First-principles data

| Formula | Symmetry | Functional | Result |
|---|---|---|---|
| ordered Mg₀.₅Zn₀.₅SnO₂ | Pmmm, no. 47 | MACE-MPA-0 (machine-learned potential) | volume of the conventional unit cell (8 atoms) 109.8 Å³ |
| V₃C₂ | Fddd, no. 70 | r²SCAN | unit cell volume 821.6 Å³; number of atoms in the cell 80 |
| Na₄PbCl₆ | Cmcm, no. 63 | r²SCAN | unit cell volume (44 atoms) 1044 Å³; volume per atom 23.73 Å³ |
| CaBi2SiO6 | P212121 | r2SCAN+rVV10 | unit cell volume 569.2 Å³; number of formula units Z 4 |
| MgIn₅S₈ | R3̄m, no. 166 | r²SCAN | cell volume V (hexagonal axes, 42 atoms) 973.1 Å³ |
| simple cubic Ge | Pm3̄m, no. 221 | GFN1-xTB (tight binding) | unit cell volume 19.80 Å³; number of atoms in the cell 1 |
| L10 PtPd | - | r²SCAN | unit-cell volume 30.12 Å³; number of atoms in the cell 2 |
| VMn₃ | Pm3̄m, no. 221 | PBEsol | cell volume (Z = 1) 44.03 Å³; volume per atom 11.01 Å³ |
| ordered InSb₀.₅P₀.₅ | I4̄2d, no. 122 | HSE06 | cell volume (16 atoms) 479.4 Å³; volume per atom 29.96 Å³ |
| beta-Sn | I4₁/amd, no. 141 | PBE | cell volume (4 atoms) 113.1 Å³ |
| MnSi2 | P6422 | MS-PBEl | volume of the conventional unit cell 104.0 Å³; number of formula units Z 3 |
| B₂NP | P4̄m2, no. 115 | GFN1-xTB (tight binding) | conventional cell volume (Z = 1) 35.47 Å³ |